At the DFT-HSE06 level, tetragonal MgCu$_{2}$GeTe$_{4}$ (I$\bar{4}$2m) shows a calculated E$_{g}$ (direct) of 0.92 eV. At the r2SCAN+U level, orthorhombic sodium cuprate(III) (Cmcm) shows a B$_{0}$ of 56 GPa. At the r2SCAN+rVV10 with HSE06 band edges level, a dysprosium substitutional on cadmium in monoclinic ordered Cd$_{0.5}$Zn$_{0.5}$Te (Cm) (Wyck. 2a, frac. coords. 0 0 0) (remark: further charges may be stable; 4f levels left out) shows an ε(+/-) − E$_{v}$ of 1.81 eV and an E$_{c}$ − ε(+/-) of 0.03 eV. At the SevenNet-0 (machine-learned potential) level, neutral antisite calcium on the gallium sublattice in orthorhombic Ga$_{2}$InCa$_{5}$ (Fmmm) (32-atom supercell, elemental reference states) shows a defect formation enthalpy ΔH$_{f}$ of 1.69 eV. At the DFT-r2SCAN level, tetragonal IrRhCaAs$_{2}$ (I$\bar{4}$m2) shows an electric field gradient V$_{zz}$ at As of -1.74 ×10²¹ V/m², a η$_{Q}$(As) of 0.60, an As quadrupolar coupling constant C$_{Q}$ (absolute value) of 13.1 MHz and a highest As NQR frequency of 6.91 MHz. At the DFT-r2SCAN level, tetragonal InGeGaTe$_{3}$ (I4mm) (+2% (100) biaxial strain) shows a lowest zone-center optical phonon frequency (negative if imaginary) of -83.05 cm^-1. According to DFT-r2SCAN, rhombohedral Zn$_{16}$AgHf$_{2}$ (R3m) has a volume-normalized absorption cross section of a small nanosphere in water (400–700 nm) of 9.7 μm²/μm³ and a volume-normalized absorption cross section of a small nanosphere in water (700–1350 nm) of 4.9 μm²/μm³. According to DFT-HSE06, rhombohedral YIrB$_{2}$O$_{6}$ (R$\bar{3}$) has a calculated E$_{g}$ (direct) of 4.02 eV. According to DFT-r2SCAN, hexagonal TcRe$_{3}$ (P6$_{3}$/mmc) has a free-carrier plasma energy without interband screening of 7.40 eV, a smallest principal Drude plasma energy ħω_p of 6.88 eV, a solar absorptivity of the opaque material of 33 %, a luminous transmittance T$_{lum}$ for a 10 nm thin film of 16 %, a hyperbolic spectral bandwidth Δ(ħω) of 0.00 eV and a mean ε2 over 800–2500 nm (interband only, no Drude term) of 41. According to vdW-DF-C09, a neutral vacant zirconium site in tetragonal Ir$_{2}$Zr$_{2}$La (I4/mmm) (25-atom supercell, elemental reference states) (remark: doubtful: it includes the strain energy of another functional's geometry) has a defect formation enthalpy ΔH$_{f}$ of 3.91 eV. According to r2SCAN with HSE06 band edges, a lithium substitutional on calcium in orthorhombic PdCa$_{2}$O$_{4}$ (Pbam) (remark: further charges may be stable) has a FWHM at 300 K of the luminescence from electron capture by a centre of charge 0 of 0.44 eV. According to DFT-r2SCAN, tetragonal AlZn$_{2}$MgLa (I$\bar{4}$m2) has a real part of the dielectric function at 633 nm of -3.4 and an imaginary part of the dielectric function at 633 nm of 23. At the r2SCAN with HSE06 band edges level, Mn on Sc's site in Sc2(CN2)3 (R-3c) shows a FWHM at 300 K of the luminescence from electron capture by a centre of charge 0 of 0.68 eV. According to r2SCAN+U+rVV10, monoclinic CoO$_{2}$F$_{2}$ (P2/c) has an elastic stiffness C44 of 27.0 GPa, an elastic stiffness C55 of 4.5 GPa, an elastic stiffness C66 of 3.2 GPa, an elastic stiffness C25 of -1.6 GPa and an elastic stiffness C35 of 0.6 GPa. At the r2SCAN+rVV10 level, orthorhombic strontium selenogallate (Cccm) shows an electron effective mass along a of 0.32 m_0, an electron effective mass along c of 0.38 m_0 and an electron effective mass along b of 0.42 m_0. At the PBE0 level, the zinc–silicon complex (Zn$_{\mathrm{Al}}$–Si$_{\mathrm{Al}}$) in corundum (aluminium oxide) (remark: some electrons of Si_Al–Zn_Al(-4) may be the host's own; Si_Al–Zn_Al(-4) may not be converged; some electrons of Si_Al(-3) may be the host's own) shows a binding energy E$_{b}$ (positive if bound) for Si$_{\mathrm{Al}}$[3-] + Zn$_{\mathrm{Al}}$[-] ⇌ (Si$_{\mathrm{Al}}$-Zn$_{\mathrm{Al}}$)[4-] of -0.60 eV. At the GLLB-SC level, orthorhombic Mg$_{2}$PbSe$_{2}$Te (Immm) (+1.5% strain applied along the [001] axis) shows a direction-averaged hole mass m$_{h}$ (harmonic mean) of 0.161 m_0. At the DFT-r2SCAN level, orthorhombic GaIn$_{2}$Ti$_{3}$ (Cmmm) shows an elastic stiffness C44 of 89.0 GPa, an elastic stiffness C55 of 90.8 GPa and an elastic stiffness C66 of 77.6 GPa. At the DFT-r2SCAN level, Mg6ZnGa2 (Immm) shows a CIELAB lightness L* of 76, an a* of -15, a colour coordinate b* of -20 and a CIE 1976 a,b chroma of 25. At the DFT-r2SCAN level, cubic Sc$_{4}$Ca$_{3}$O$_{8}$ (P4$_{3}$32) shows a cell volume per atom of 12.6 Å³ per atom. At the r2SCAN+rVV10 level, Ag2CdSiTe2Se2 (C2) shows a formation energy from the elements of -0.29 eV per atom. According to DFT-r2SCAN, Nb3VRu (C2/m) has a real part of the dielectric function at 633 nm of -6.5 and an imaginary part of the dielectric function at 633 nm of 33. At the r2SCAN+U level, cubic Cu$_{3}$Ag$_{4}$BaF$_{12}$ (Im$\bar{3}$) shows an electric field gradient V$_{zz}$ at Ag of 4.92 ×10²¹ V/m², a η$_{Q}$(Ag) of 0.00, an electric field gradient V$_{zz}$ at Ba of 0.00 ×10²¹ V/m², an electric field gradient V$_{zz}$ at Cu of -12.7 ×10²¹ V/m², a η$_{Q}$(Cu) of 0.22 and a Cu quadrupolar coupling constant C$_{Q}$ (absolute value) of 67.8 MHz. According to HSE06 + SOC, monoclinic Al$_{2}$BaAs$_{2}$ (P2$_{1}$/c) has a σ/τ (undoped, best-conducting axis, 900 K) of 0.0012 ×10¹⁸ per Ω m s, a σ$_{2}$/τ (undoped, 900 K) of 0.00087 ×10¹⁸ per Ω m s and a relaxation-time-normalized conductivity at 900 K (undoped, third-highest principal value) of 0.00061 ×10¹⁸ per Ω m s.